Simulation summary

Calculations on Cd₅Se₄Te in I4̄, No. 82 with an optimally tuned hybrid (PBE-based, with a spin-orbit correction) yield a calculated excess of the least direct gap over the band gap, by the optimally tuned hybrid of 0.00 eV.